Simulation summary

Hf2CuN [Cmcm]
functional: r²SCAN
average atomic basin volume of hafnium from Bader analysis: 14.0 Å³
average atomic basin volume of copper from Bader analysis: 17.9 Å³
average atomic basin volume of nitrogen from Bader analysis: 11.6 Å³